Computed values

## TlCuMnS2 (P4/nmm)
r²SCAN results
formation energy from the elements: -0.60 eV per atom

## RuCu2 (I4/mmm)
r²SCAN results
formation energy from the elements: 0.23 eV per atom

## Rh3Ag (P4/mmm)
MACE-MPA-0 (machine-learned potential) results
formation energy from the elements: 0.15 eV per atom

## Sr3Ca2SnS6 (Cmcm)
r²SCAN results
formation energy from the elements: -2.09 eV per atom

## In4SeS3 (P1)
PBE+D3(BJ) results
formation energy from the elements: -0.56 eV per atom

## Fe2Ni (P-3m1)
r²SCAN results
formation energy from the elements: 0.00 eV per atom

## Ca2MgN2 (Cmc2_1)
r²SCAN+rVV10 results
formation energy from the elements: -0.96 eV per atom

## ordered Zr0.75Ti0.25C (Pm-3m)
GGA-PBEsol results
formation energy from the elements: -0.86 eV per atom